Calculations on SnMg2Cs3Cl9 (P-3m1, #164) with r2SCAN+rVV10 shifted to the HSE06 gap yield a zero-frequency electronic refractive index of 1.82, an ion-clamped dielectric constant of 3.30, a refractive index at 589 nm of 1.86, a long-wavelength birefringence of 0.004, a birefringence at 589 nm of 0.003 and an Abbe value of 26.

With r2SCAN shifted to the HSE06 gap, we obtain for InYBaO4 (P2_1/c, #14) a zero-frequency electronic refractive index of 1.96, an ion-clamped dielectric constant of 3.83, a refractive index at 589 nm of 1.99, a long-wavelength birefringence of 0.024, a birefringence at 589 nm of 0.025 and an Abbe value of 36.

With r2SCAN shifted to the HSE06 gap, we obtain for LiBaInO3 (P21/m) a zero-frequency electronic refractive index of 1.92, an ion-clamped dielectric constant of 3.67, a refractive index at 589 nm of 1.96, a long-wavelength birefringence of 0.035, a birefringence at 589 nm of 0.037 and an Abbe value of 33.

Calculations on CsLi3Y2S5 (Cmcm) with r2SCAN shifted to the HSE06 gap yield a zero-frequency electronic refractive index of 2.14, an ion-clamped dielectric constant of 4.56, a refractive index at 589 nm of 2.22, a long-wavelength birefringence of 0.076, a birefringence at 589 nm of 0.093 and an Abbe value of 18.

With r2SCAN+U shifted to the HSE06 gap, we obtain for CeCaRbBr6 (P-31c, #163) a zero-frequency electronic refractive index of 1.60, an ion-clamped dielectric constant of 2.55, a refractive index at 589 nm of 1.61, a long-wavelength birefringence of 0.013, a birefringence at 589 nm of 0.014 and an Abbe value of 50.

With r2SCAN shifted to the HSE06 gap, we obtain for GdRhTe (F-43m) a zero-frequency electronic refractive index of 3.72, an ion-clamped dielectric constant of 13.8, a refractive index at 589 nm of 4.20, a direct absorption onset at α = 1 μm⁻¹ of 1.11 eV, a computed absorption onset relative to the band gap of 0.32 eV and a direct absorption onset at α = 10 μm⁻¹ of 1.65 eV.

With r2SCAN+U shifted to the HSE06 gap, we obtain for RuCoBaO5 (P-1, #2) a zero-frequency electronic refractive index of 2.64, an ion-clamped dielectric constant of 6.99, a refractive index at 589 nm of 3.12, a long-wavelength birefringence of 0.188, a birefringence at 589 nm of 0.468 and a direct absorption onset at α = 1 μm⁻¹ of 2.18 eV.

Calculations on Bi(HSeO3)(SeO3) (Cc) with r2SCAN+rVV10 shifted to the HSE06 gap yield a zero-frequency electronic refractive index of 1.97, an ion-clamped dielectric constant of 3.87, a refractive index at 589 nm of 2.01, a long-wavelength birefringence of 0.120, a birefringence at 589 nm of 0.132 and an Abbe value of 29.

With r2SCAN+U shifted to the HSE06 gap, we obtain for K3CoN6O12 (Fm-3, #202) a zero-frequency electronic refractive index of 1.77, an ion-clamped dielectric constant of 3.14, a refractive index at 589 nm of 1.82, an Abbe value of 20, a direct absorption onset at α = 1 μm⁻¹ of 4.57 eV and a computed absorption onset relative to the band gap of 0.02 eV. Measurements on it find a refractive index of 1.723.

Calculations on NpCe3Sr4N8 (R-3m, #166) with r2SCAN shifted to the HSE06 gap yield a zero-frequency electronic refractive index of 2.88, an ion-clamped dielectric constant of 8.31, a refractive index at 589 nm of 2.80, a long-wavelength birefringence of 0.313, a birefringence at 589 nm of 0.214 and a direct absorption onset at α = 1 μm⁻¹ of 1.22 eV.

With r2SCAN+rVV10 shifted to the HSE06 gap, we obtain for C11H11ClO3 (P2_1, #4) a zero-frequency electronic refractive index of 1.86, an ion-clamped dielectric constant of 3.47, a refractive index at 589 nm of 2.03, a long-wavelength birefringence of 0.653, a birefringence at 589 nm of 0.995 and a direct absorption onset at α = 1 μm⁻¹ of 3.15 eV.

Calculations on Nb2La5O12 (C2/m, #12) with r2SCAN shifted to the HSE06 gap yield a zero-frequency electronic refractive index of 2.14, an ion-clamped dielectric constant of 4.58, a refractive index at 589 nm of 2.05, a long-wavelength birefringence of 0.224, a birefringence at 589 nm of 0.270 and a direct absorption onset at α = 1 μm⁻¹ of 1.87 eV.

With r2SCAN shifted to the HSE06 gap, we obtain for CuYCaS3 (Cmcm, #63) a zero-frequency electronic refractive index of 2.46, an ion-clamped dielectric constant of 6.03, a refractive index at 589 nm of 2.61, a long-wavelength birefringence of 0.067, a birefringence at 589 nm of 0.068 and a direct absorption onset at α = 1 μm⁻¹ of 2.88 eV.

With r2SCAN shifted to the HSE06 gap, we obtain for RuP4 (C2/c, #15) a zero-frequency electronic refractive index of 3.79, an ion-clamped dielectric constant of 14.3, a refractive index at 589 nm of 4.66, a long-wavelength birefringence of 0.180, a birefringence at 589 nm of 0.487 and a direct absorption onset at α = 1 μm⁻¹ of 1.73 eV.

With r2SCAN shifted to the HSE06 gap, we obtain for CaCuGeO4·H2O (P2_1/c, #14) a zero-frequency electronic refractive index of 1.73, an ion-clamped dielectric constant of 3.00, a refractive index at 589 nm of 1.76, a long-wavelength birefringence of 0.044, a birefringence at 589 nm of 0.058 and an Abbe value of 35.

Calculations on Bi2AlRb3 (Ibam, #72) with r2SCAN shifted to the HSE06 gap+SOC yield a zero-frequency electronic refractive index of 3.17, an ion-clamped dielectric constant of 10.1, a refractive index at 589 nm of 3.09, a long-wavelength birefringence of 0.265, a birefringence at 589 nm of 0.652 and a direct absorption onset at α = 1 μm⁻¹ of 0.42 eV.